Crystal	Space group	Functional	Remark	Net moment [μB/formula unit]
Co$_{3}$Pt$_{3}$PdZn	P4mm	PBE	another spin order may be lower	6.73